Computed values

1. NbCoSi [Pnma]: r2SCAN + spin-orbit coupling (remark: The undoped crystal's own electrons and holes change the coefficient by 10 μV/K or more up to 10²¹ per cm³ at 300 K, up to 10²¹ at 600 K and up to 10²¹ at 900 K, and the second set's often at heavier doping and lower temperature too. Those values, of which some even have their sign reversed, hang on the overlap, and on giving electrons and holes the same relaxation time) Seebeck coefficient along a at zero doping and T = 300 K 26 uV/K, Seebeck coefficient along a at zero doping and T = 600 K 19 uV/K, Seebeck coefficient along a at zero doping and T = 900 K 1 uV/K, thermoelectric power of the undoped crystal parallel to the b axis at room temperature 1 uV/K, thermoelectric power of the undoped crystal parallel to the b axis at 600 K -7 uV/K, thermoelectric power of the undoped crystal parallel to the b axis at 900 K -7 uV/K